DFT-r2SCAN gives cubic H3SbTi3 (Pm-3n) (element: H) a mean binding energy of the H of 0.69 eV per atom, a swelling with the H, against the emptied crystal of 7.3 %, an energy above rivals with all the H removed of -35 meV per atom, a size of the swelling with its H of 7.3 % and a mean binding energy of H of 0.69 eV.